Simulation summary

crystal  symmetry  system  functional  result
Ba3Ir2NbO9  P63/mmc, #194  -  r2SCAN  net magnetic moment μ 0.0 μ_B/atom
CrHfSe4  P2/m, #10  -  r2SCAN + SOC  magnetization due to electron spin 0.21 T
Rb2PdH6  Fm-3m  +1% biaxial strain in the (001) plane  PBEsol0  calculated E_gap 5.2 eV
Y3HfN4  Cmmm, #65  -  PBEsol + SOC  Drude plasma frequency in the a direction 5.0 eV; plasma frequency along the b axis 4.8 eV; ωp (E ∥ c) 5.0 eV